DFT results

At the DFT-r2SCAN level, Ho₃FeB₇ (space group Cmcm) shows a ħω_p of 1.94 eV, an rms band velocity at the Fermi level of 2.92 ×10⁵ m/s, a product of resistivity and mean free path of 41.0 ×10⁻¹⁶ Ω m², a ħω_p,min of 1.71 eV, a ħω_p (max) of 2.27 eV and a resistivity × MFP along the best axis of 29.3 ×10⁻¹⁶ Ω m². According to r2SCAN+rVV10, Rb₈Sb₂Se (space group Immm) has a bulk-to-shear modulus ratio of 1.92, a longitudinal acoustic velocity of 2.51 km s⁻¹, a transverse sound velocity of 1.39 km s⁻¹, a mean acoustic wave velocity of 1.55 km s⁻¹, a Debye characteristic temperature of 132 K and a minimum phonon thermal conductivity of 0.24 W/mK. At the PET-MAD-S 1.6 (machine-learned potential) level, Y₂TeS (space group P6₃/mmc) (remark: without LO-TO splitting) shows a highest optical phonon frequency at Γ of 303 cm⁻¹. At the DFT-r2SCAN level, La6CrGe2S14 (space group P1) shows an average vibrational frequency of the lanthanum atoms of 108 cm⁻¹, an average vibrational frequency of the chromium atoms of 162 cm⁻¹, an average vibrational frequency of the germanium atoms of 213 cm⁻¹ and an average vibrational frequency of the sulfur atoms of 228 cm⁻¹. According to DFT-r2SCAN, PrPtSb (space group P6₃mc) has an interband ε_2 at 3 eV of 11 and an interband ε_2 at 5 eV of 9.2. At the r2SCAN with spin–orbit coupling level, electron transport in Mg₂TeSe (space group P3m1) shows a peak τ-scaled power factor σS²/τ at room temperature of 1.9 ×10¹⁰ W/(m K² s), a peak τ-scaled power factor σS²/τ at 600 K of 5.3 ×10¹⁰ W/(m K² s) and a peak τ-scaled power factor σS²/τ at 900 K of 9.6 ×10¹⁰ W/(m K² s). At the DFT-r2SCAN level, a Te–C defect pair (Te_As–C_As) in AlAs shows an association energy for (C_As–Te_As)× from C_As′ + Te_As• (positive means attraction) of 0.42 eV. According to HLE16, LuTaO₄ (space group Cmc2₁) (remark: doubtful) has a hole effective mass (harmonic mean over directions) of 2.639 mₑ. According to r2SCAN+D3(BJ)-ATM, C₁₀H₈As₃O₆Ta (space group C2) (remark: doubtful) has a hole effective mass (harmonic mean over directions) of 5.300 mₑ. According to r2SCAN+rVV10, PbFe₂I₆ (space group C2/m) (in the PbMn₂I₆ lattice) (remark: doubtful: two programs disagree under rVV10) has a theoretical energy band gap of 0.98 eV. According to DFT-r2SCAN, Co₃GaAl₂ (space group P4/mmm) has an electronic density of states at the Fermi level N(E_F) of 0.20 per eV per atom. At the DFT-r2SCAN level, Fe₅RhAl₆ (space group Cmmm) shows a G of 89.8 GPa, an elastic modulus (E) of 224 GPa, a Poisson's ratio of 0.25, a density of 5.94 g/cm3, a modulus of hydrostatic compression of 147 GPa and a Ranganathan–Ostoja-Starzewski anisotropy index of 0.45.